Crystal & Symmetry & Case & Functional & Remark & E$_{form}$ [eV atom⁻¹] & measured \\
\hline
CsBeAsO$_{4}$ & Pna2$_{1}$, no. 33 & - & DFT-r2SCAN & - & -2.10 & - \\
Zr$_{2}$NbGe$_{2}$ (zirconium niobium germanide) & P4/mbm, no. 127 & - & DFT-r2SCAN & - & -0.84 & - \\
Sc$_{5}$Sn$_{3}$Se (scandium tin selenide) & P6$_{3}$/mcm, no. 193 & - & DFT-r2SCAN & - & -1.02 & - \\
Ca$_{2}$IrZn$_{3}$ intermetallic & R$\bar{3}$m, no. 166 & - & DFT-r2SCAN & - & -0.41 & - \\
CaMnSe$_{2}$O$_{8}$ & C2/m, no. 12 & - & r²SCAN+rVV10 & - & -1.54 & - \\
Ca$_{3}$Zn$_{9}$Ge$_{2}$ (calcium zinc germanide) & Immm, no. 71 & - & DFT-r2SCAN & - & -0.26 & - \\
CsKCuBrCl$_{6}$ & P4$_{2}$/mmc, no. 131 & - & MACE-MPA-0 (machine-learned potential) & - & -1.12 & - \\
CuAgAl$_{2}$C$_{2}$O$_{2}$Cl$_{8}$ & P1, no. 1 & - & rVV10 & - & -1.21 & - \\
K$_{4}$U$_{3}$Se$_{9}$ (potassium uranium selenide) & P321, no. 150 & - & r²SCAN+rVV10 & - & -1.47 & - \\
Zn3Sb2O3F6 & I-43m & - & DFT-HSE06 & - & -1.98 & - \\
ordered CsSrP$_{0.5}$As$_{0.5}$ & P4mm, no. 99 & - & MACE-MPA-0 (machine-learned potential) & - & -0.77 & - \\
SrNi2In3 & P6/mmm & - & DFT-r2SCAN & - & -0.26 & - \\
Ti$_{4}$NbCo$_{5}$ intermetallic & P4/mmm, no. 123 & - & DFT-PBEsol & - & -0.36 & - \\
NaCl-type cerium(III) nitride & - & - & DFT-r2SCAN & - & -1.70 & formation enthalpy -78.2 kcal/mol, or -1.7 eV/atom (298 K) \\
Ti$_{2}$PtAl$_{3}$ intermetallic & Cmmm, no. 65 & - & N12 & doubtful: it includes the strain energy of another functional's geometry & -0.65 & - \\
VAl intermetallic & R$\bar{3}$m, no. 166 & - & DFT-PBEsol & - & -0.03 & - \\
CaIrZnGa intermetallic & Amm2, no. 38 & - & DFT-r2SCAN & - & -0.53 & - \\
RbCd2PuCl8 & P-1 & - & r²SCAN+rVV10 & - & -1.86 & - \\
La$_{4}$YTe$_{5}$ (lanthanum yttrium telluride) & I4/m, no. 87 & - & r²SCAN+rVV10 & - & -1.78 & - \\
Ag$_{2}$SnAsP & P2/c, no. 13 & superlattice with 2/2 periodicity & DFT-PBEsol & - & 0.09 & - \\
BaTiO (barium titanium oxide) & P$\bar{1}$, no. 2 & - & DFT-r2SCAN & - & -1.85 & - \\
tin sesquiselenide & P$\bar{3}$m1, no. 164 & 2D sheet, 1-layer & rev-vdW-DF2 & doubtful: it includes the strain energy of another functional's geometry & -0.33 & - \\
Cu$_{2}$SiS$_{3}$ & Cmc2$_{1}$, no. 36 & - & DFT-r2SCAN & - & -0.55 & - \\
YNaPb$_{2}$S$_{4}$ (yttrium sodium lead sulfide) & P2/m, no. 10 & - & DFT-PBEsol & - & -1.18 & - \\
AgGa$_{6}$Al$_{5}$ intermetallic & C2/m, no. 12 & - & DFT-r2SCAN & - & 0.11 & - \\
ordered Sc$_{0.625}$Al$_{0.375}$N & P4mm, no. 99 & - & r²SCAN+D3(BJ)-ATM & - & -1.85 & - \\
Sr2Cu4Ga3Sn & P-4m2 & - & DFT-r2SCAN & - & -0.32 & - \\
CsCaGaS3 & Cmcm & - & r²SCAN+rVV10 & - & -1.62 & - \\
Ni$_{7}$AlP$_{2}$ (nickel aluminum phosphide) & I4/mmm, no. 139 & - & DFT-r2SCAN & - & -0.52 & - \\
Ni$_{2}$Co$_{3}$RuSi$_{4}$ (nickel cobalt ruthenium silicide) & C2/m, no. 12 & - & WC & doubtful: it includes the strain energy of another functional's geometry & -0.48 & - \\
TiCu$_{2}$Ag intermetallic & P4mm, no. 99 & - & DFT-HSE06 & doubtful: it includes the strain energy of another functional's geometry & 0.10 & - \\
NaK2Cl3 & I4/mmm & - & SCAN & doubtful: it includes the strain energy of another functional's geometry & -2.18 & - \\